First-principles data

When TiNb3S6 (P6322) (j: 0.2, double counting: fixed, bands: pbesol, kelvin: 600) is calculated with PBEsol+DMFT at 600 K with J = 0.2 eV and a fixed double counting, paramagnetic, the Eg (DMFT, paramagnetic) is 0.0 eV, the maximum single-axis long-lived local moment of the paramagnetic phase from DMFT is 0.87 μB and the maximum instantaneous local moment along a single axis (DMFT) is 1.60 μB.
We ran hybrid DFT (HSE06) on Cs2PdHgBr6 (I4/mmm) (-2% [100] uniaxial strain) and found that its calculated direct band gap is 2.626 eV, its elastic strain energy is 0.600 meV per atom and its uniaxial stress (+ tensile, − compressive) is -0.256 GPa.
When diyttrium dioxide sulfide (Y2O2S) (P-3m1) (lattice parameters set to Bi2O2S values) is calculated with DFT-PBEsol, the lowest zone-center optical phonon frequency (negative if imaginary) is 115.9 cm^-1.
When Na2LiTlCl4 (Cmcm) is calculated with r2SCAN shifted to the HSE06 gap with spin–orbit coupling, the RI at 589 nm (along a) is 1.80, the refractive index nb at 589 nm is 1.81 and the refractive index n in the crystallographic c direction at λ = 589 nm is 1.79.